HgZn₃S₄ [#215] / DFT (PBEsol) / lowest q = 0 optical phonon frequency ν_opt (minus sign if imaginary) 48.87 1/cm / Δn (ne − no) 0.000
Hf₄Zr₃N₈ [#12] / DFT (r2SCAN) / volume-normalised absorption cross-section of a small spherical particle in water over 400–700 nm 31 μm²/μm³ / volume-normalised absorption cross-section of a small spherical particle in water over 700–1350 nm 11 μm²/μm³
Y2Zn2Al [Cmmm] / DFT (r2SCAN) / unscreened free-carrier plasma energy ħω_p 4.33 eV / minimum principal-axis bare plasma energy ħω_p,min 3.40 eV / first (lowest) plasmon energy 13.38 eV / −Re(ε)/Im(ε) at a wavelength of 633 nm 0.19 / solar absorptance of an opaque sample 42 % / visible light transmittance of a 10 nm film 33 %
CaMg₂Ni [#63] / DFT (r2SCAN) / partial DOS of Ca 3d states at EF per eV and Ca atom 0.62 / partial DOS of Ni 3d states at EF per eV and Ni atom 0.49
Cu(001) on Si2N2O(110) (sinoite structure) / r2SCAN+rVV10 with HSE06 band edges / ΦBn 4.12 eV
MgGaSn₂ [#123] / DFT (r2SCAN) / imaginary part of the interband dielectric function at 0.5 eV 79 / imaginary part of the interband dielectric function at 0.75 eV 60 / imaginary part of the interband dielectric function at 1 eV 34 / imaginary part of the interband dielectric function at 1.25 eV 42 / imaginary part of the interband dielectric function at 1.5 eV 56 / imaginary part of the interband dielectric function at 2 eV 27
SrMg₂Pd [#63] / DFT (r2SCAN) / worst-axis resistivity scaling figure of merit ρ0 × λ 26.9 ×10⁻¹⁶ Ω m²
Y2C3N6 [C2/m], -1% uniaxial strain along [010] / DFT (PBEsol) / energy relative to the unstrained structure 0.475 meV per atom / uniaxial stress σ (positive in tension) -1.080 GPa
Mg₃Ga₂Se₆ [#146] / r2SCAN+rVV10 / atomic volume 26 A^3/atom
melt-quenched amorphous Hf₂₀.₅Ta₁₁O₆₈.₅ / r2SCAN+rVV10 (remark: a learned potential made the glass) / phonon heat capacity Cv(500 K) in the harmonic approximation 0.328 J/g·K / phonon heat capacity Cv(600 K) in the harmonic approximation 0.339 J/g·K
Cu2FeGeTe4 [I-42m] / r2SCAN+rVV10 / shear modulus 23.8 GPa / modulus of elasticity 62.8 GPa / Poisson's ratio ν 0.32 / calculated density 5.99 g/cm³ / bulk modulus B 57.1 GPa / universal anisotropy index (5G_V/GR + KV/KR − 6) 0.81
Sr₂Ti₁₃O₂₂ [#5] / hybrid DFT (HSE06) / calculated bandgap 1.6 eV
BiPd₂Te₂ [#194] / r2SCAN+rVV10 / worst-axis resistivity scaling figure of merit ρ0 × λ 16.8 ×10⁻¹⁶ Ω m²
Tb₂S₃ [#62] / DFT (r2SCAN) / density of states effective mass for electrons 0.38 m0 / effective conduction band density of states (300 K) 5.9e+18 cm⁻³ / energy separation to the next conduction band 0.64 eV / mh* 0.85 m0 / hole DOS effective mass 2.1 m0 / effective density of states for holes at T = 300 K 7.9e+19 cm⁻³
Sr2Pd3ZnSn4 [P-4m2] / DFT (r2SCAN) / spectral extent of optical hyperbolicity 0.00 eV / mean ε2 over 800–2500 nm (interband only, no Drude term) 28
NaSrAs [#216] / MS2 / calculated bandgap 1.7 eV
CdC₇H₂O₆·3H₂O [#1], mobile holes (h⁺) / r2SCAN+SOC / maximum PF/τ at 300 K 8.6 ×10¹⁰ W/(m K² s) / maximum PF/τ at 600 K 9.1 ×10¹⁰ W/(m K² s) / maximum PF/τ at 900 K 9.0 ×10¹⁰ W/(m K² s)
C₁₂H₈CuN₂O₄ [#15] / r2SCAN+rVV10 / EFG Vzz (Cu) 6.26 ×10²¹ V/m² / quadrupole asymmetry parameter for copper 0.70 / size of the Cu NMR quadrupolar coupling CQ 33.3 MHz / highest nuclear quadrupole resonance frequency of copper 18.0 MHz
LaSb₂O₆ [#162] / DFT (r2SCAN) / imaginary part of the interband dielectric function at 0.5 eV 0.00 / imaginary part of the interband dielectric function at 0.75 eV 0.07 / imaginary part of the interband dielectric function at 1 eV 0.24 / imaginary part of the interband dielectric function at 1.25 eV 0.33 / imaginary part of the interband dielectric function at 1.5 eV 0.11 / imaginary part of the interband dielectric function at 2 eV 1.4
Ba2RhNbO6 [Fm-3m] / AM05 / calculated bandgap 0.9 eV
La4CoBi [C2/c] / DFT (r2SCAN) / imaginary part of the interband dielectric function at 0.5 eV 53 / imaginary part of the interband dielectric function at 0.75 eV 40 / imaginary part of the interband dielectric function at 1 eV 34 / imaginary part of the interband dielectric function at 1.25 eV 27 / imaginary part of the interband dielectric function at 1.5 eV 21 / imaginary part of the interband dielectric function at 2 eV 19
RuSi4P4 [P1], at 600 K / DFT (r2SCAN) / median mean free path (MFP) of heat-conducting phonons 88 nm / median group speed of heat-conducting phonon modes 4.4 km/s / median τph (heat carriers) 19 ps
Co4Al4SiGe3 [I4mm] / DFT (r2SCAN) / atomic volume 14 A^3/atom
LiSnO(AsO₄) [#15] / DFT (r2SCAN) / average Li Bader charge 0.91 e / average Sn Bader charge 2.68 e / average As Bader charge 2.87 e / average O Bader charge -1.29 e